Calculations on tetragonal Ti5GeSb2 [No. 140] with r²SCAN yield a Ti c-axis RMS displacement at 298 K of 0.078 Å, an rms displacement of Ti perpendicular to c at 298 K of 0.072 Å, a Ge c-axis RMS displacement at 298 K of 0.063 Å, an rms displacement of Ge perpendicular to c at 298 K of 0.073 Å, a Sb c-axis RMS displacement at 298 K of 0.084 Å and an rms displacement of Sb perpendicular to c at 298 K of 0.066 Å.